Computed values

We ran r²SCAN on NbCoIrGa [F-43m] and found that its average spin moment ms per Co site including the moments it induces is 2 Bohr magnetons.

When CaLa2Cu2O6 [I4/mmm] is calculated with r²SCAN, the average spin moment ms per Cu site including the moments it induces is 0.59 Bohr magnetons.